formula & symmetry & functional & density [g/cm³] & lab value \\
\hline
KLaO2 & R-3m, #166 & r2SCAN+U & 4.69 & density 4.68 g/cm³ (α-NaFeO2 type, powder, directly measured, not X-ray density) \\